| Formula | Symmetry | Method | Remark | Bulk modulus [GPa] |
|---|---|---|---|---|
| Ba2Ga2Al2Se7S | Cm | DFT-PBEsol | - | 31 |
| tetragonal MnPtCu2 | I4/mmm | DFT-PBEsol | - | 182 |
| NiPd4Al5 | P4/mmm | DFT (r2SCAN) | - | 173 |
| tetragonal Ti2MoGa | P4/mmm | PET-OMAD-S (machine-learned potential) | - | 140 |
| trigonal PrAlSi2 | P-3m1 | DFT (r2SCAN) | - | 81 |
| triclinic Mo2O5F2 | P1 | r2SCAN+U+rVV10 | - | 23 |
| orthorhombic Ti8MnGa2 | Immm | DFT (r2SCAN) | - | 107 |
| SiGe3S6Se2 | P1 | rVV10 | doubtful: it relaxed to a cell whose proportions differ from the given one's by over 8% | 18 |